Within r²SCAN, orthorhombic Au3Cu2La2 (Cmcm) is found to have a unit cell volume (28 atoms) of 609.8 Å³. tetragonal GdLaO6V2 (P4/mmm) was studied in CHGNet 0.3.0 (machine-learned potential) (remark: not the ground state), where its volume of the unit cell equals 121.0 Å³, its number of formula units Z equals 1 and its volume per atom equals 12.10 Å³.